With WC, we obtain for hexagonal KZnP [#187] a calculated smallest direct gap of 0.867 eV.
Calculations on trigonal InAuNiSn [#156] (+0.75% biaxial strain in the (11-20) plane) with PBEsol+DMFT yield a maximum PM-phase persistent d-shell moment of 0.065 μ_B, a largest instantaneous d-shell magnetic moment of 0.959 μ_B and a quasiparticle mass enhancement 1/Z of 1.138.
With r²SCAN+rVV10 shifted to the HSE06 gap, we obtain for tetragonal Cs4AuICl2 [#139] a RI (long-wavelength limit) of 1.76, an electronic contribution to the dielectric constant of 3.09, an index of refraction at 589 nm of 1.82, a birefringence in the long-wavelength limit of 0.007, a Δn(589 nm) of 0.016 and an Abbe number of 16.
Calculations on amorphous Ti64Si36 oxide with r²SCAN+rVV10 (remark: a learned potential made the glass; this method failed its lab check; its conductivities tend to be low) yield a kAF (T = 100 K) of 0.470 W/m-K, a kAF (T = 150 K) of 0.671 W/m-K, a kAF (T = 200 K) of 0.816 W/m-K, a kAF (T = 250 K) of 0.922 W/m-K, a kAF (T = 400 K) of 1.11 W/m-K and a kAF (T = 500 K) of 1.17 W/m-K.
With r²SCAN+rVV10, we obtain for triclinic C14H6K2O18Tb2 [#2] (remark: 4f levels left out) an E_above_hull of 98 meV per atom and a mass per unit volume of 2.97 g/cm³.
Calculations on SrAu3Al3 [Pmmn] with r2SCAN yield a g(EF) of 0.28 per eV per atom.
Calculations on C3H3AgN2O3S [P21/c] with r²SCAN+rVV10 yield an E_above_hull of 284 meV per atom, an atomization energy per atom of 4.57 eV per atom and a mass per unit volume of 3.08 g/cm³.
Calculations on the point defect F_{Se} in cubic ordered Cd0.125Zn0.875Se [#216] (site 16e at 0.87 0.87 0.87) with r²SCAN with HSE06 band edges yield a zero-phonon line energy E_ZPL for capture of a hole by the defect with charge -1 of 1.54 eV, a reorganisation energy λ for hole capture by a centre of charge -1 of 0.49 eV, a mean phonon energy of the q → q + 1 hole-capture transition with q = -1 of 21 meV, a lower bound on the Huang–Rhys factor S for hole capture in charge state -1 of 23.7, a classical nonradiative hole-trapping barrier (defect charge -1 before capture) of 0.56 eV and an Eem (radiative h⁺ capture, initial charge -1) of 1.05 eV.
Calculations on hexagonal HfZr2 [#191] with rev-vdW-DF2 yield a lowest zone-centre optic mode frequency (negative when imaginary) of 89.94 cm-1.
With HSE06 + spin-orbit coupling, we obtain for monoclinic Cd3Se2S [#9] a Seebeck coefficient S (undoped, DOS scattering, 900 K) of -887 μV K⁻¹.
Calculations on orthorhombic ordered Sr2In0.5Ga2.5Si [#44] with GAM yield a DOS near EF (about ±0.4 eV) of 0.503 states/eV per atom.
Calculations on P42/mnm GeO2(101) on Fm-3m Na2Te(111) with r²SCAN+rVV10 yield a W_sep of 0.644 J/m², a minimum distance across the interface d_min of 2.24 angstrom and an interface dipole potential of 1.98 eV.